Simulation summary

| formula | symmetry | case | method | remark | result | expt. |
|---|---|---|---|---|---|---|
| Pb$_{3}$W$_{2}$N$_{6}$ | I4/mmm, No. 139 | - | HSE | - | computed band gap 0.00 eV | - |
| Na15Ag(CN2)8 | Cm | - | HSE | - | computed band gap 3.88 eV | - |
| TaIrTe$_{4}$ (001)/CdP$_{2}$ (100) stack | - | - | r2SCAN+rVV10 with HSE06 band edges | this method failed a lab check: a barrier's change between two metals on one substrate | electron barrier 1.48 eV; hole barrier 0.634 eV | - |
| magnesium pyrovanadate | C2/m, No. 12 | - | LDA | doubtful: it includes the strain energy of another functional's geometry | formation energy -2.85 eV/atom | Mg2V2O7 (phase not stated): formation enthalpy -2836 kJ/mol (298 K) |
| Cs$_{3}$CeNd$_{2}$S$_{6}$ | C2/m, No. 12 | - | r2SCAN+rVV10 | 4f levels left out | energy above hull 2 meV/atom; density 4.54 g/cm³; net moment without the 4f moments of Nd 1 μB per formula unit | - |
| K$_{2}$BaO$_{2}$ | P$\bar{3}$m1, No. 164 | - | r²SCAN | - | bulk modulus 38 GPa | - |
| ilmenite sodium metabismuthate | R$\bar{3}$, No. 148 | on the r2SCAN structure | r2SCANh | - | computed least direct gap 2.58 eV | - |
| Ga$_{2}$AsP (100) [zincblende (110)]/AlP (110) | - | - | r2SCAN+rVV10 with dielectric-dependent hybrid r2SCAN band edges | not checked against measurements | valence offset (film less substrate) 1.08 eV; conduction offset (film less substrate) 0.38 eV | - |
| BaNiCo$_{3}$O$_{8}$ | R$\bar{3}$m, No. 166 | - | r²SCAN | - | net magnetic moment 0.08 μB/atom | - |
| MgZn2S2Te | Imm2 | -0.8% uniaxial strain along [100] | DD-r2SCANH | - | computed band gap 2.47 eV | - |
| CuBSeS | Cc | at 300 K | r²SCAN | - | cubic forces at classical thermal displacements percent of harmonic 16; four phonon percent of heat carrying phonons scattering 6; tunnelling percent of conductivity 2 | - |
| Y4MgTe5 | I4/m | - | r2SCAN+rVV10 | - | daylight through a 10 nm film 77 %; width of hyperbolic range 0.00 eV; mean interband ε2 from 800 to 2500 nm 17 | - |
| C4H5LiO6 | P21 | - | r2SCAN and r2SCAN+rVV10 | - | electronic permittivity 2.35; ionic permittivity 1.63; refractive index 1.53; birefringence 0.109; reflectance below the gap 0.044; electronic polarisability 10.8 Å³ per formula unit | - |
| Ta3GeSi5 | C2 | (001) surface, 6.6 Å film | rev-vdW-DF2 | - | density of states within about 0.2 eV of the Fermi level 0.689 states/eV per atom | - |
| SrCuO$_{2}$ | Cmcm, No. 63 | -3% biaxial strain in the (010) plane | LDA | doubtful: a missing or small moment may come from starting with too little spin, or none | density of states within about 0.2 eV of the Fermi level 0.177 states/eV per atom | - |
| Fe$_{4}$Co | R$\bar{3}$m, No. 166 | - | r²SCAN | - | bulk modulus 191 GPa | - |
| MgNiRhO4 | Imma | - | r2SCAN+U | - | resistivity times mean free path along worst axis 42.5 ×10⁻¹⁶ Ω m²; spin polarisation of current 100 % | - |
| ZrTi$_{2}$Zn$_{9}$ | R$\bar{3}$m, No. 166 | - | r²SCAN | - | net magnetic moment 0.00 μB/atom | - |
| ZnAl3 | Pm-3m | - | r²SCAN | - | electrons per atom (filled shells, Zn 3d) 9.9; band centre from the Fermi level (filled shells, Zn 3d) -7.93 eV; electrons per atom (filled shells, Al 3p) 2.3; band centre from the Fermi level (filled shells, Al 3p) -4.54 eV | - |
| BaHgZnF$_{6}$ | P312, No. 149 | - | r²SCAN | - | field gradient Vzz (Ba) -3.31 ×10²¹ V/m²; field gradient's asymmetry (Ba) 0.00; quadrupole coupling size (Ba) 18.9 MHz; highest NQR line (Ba) 9.45 MHz; field gradient Vzz (Zn) 0.195 ×10²¹ V/m²; field gradient's asymmetry (Zn) 0.00 | - |
| Cd(BrO$_{3}$)$_{2}$·2H$_{2}$O | P2$_{1}$2$_{1}$2$_{1}$, No. 19 | - | HSE | - | computed least direct gap 5.92 eV; computed band gap with spin-orbit coupling 5.87 eV | - |
| MgSiAsP | P1, No. 1 | P1 order with 58% unlike pairs | GGA-PBEsol | - | mean electron effective mass 0.35 m_e | - |
| Ga$_{2}$PBi | P3m1, No. 156 | - | GGA-PBEsol | - | lowest optical phonon at the zone centre (negative if imaginary) 32.88 cm⁻¹ | - |
| KCoO2 | I-42d | - | r2SCAN+U | - | bulk over shear modulus 2.21; longitudinal sound speed 5.23 km/s; transverse sound speed 2.77 km/s; mean sound speed 3.10 km/s; Debye temperature 376 K; minimum lattice thermal conductivity 1.0 W/(m K) | - |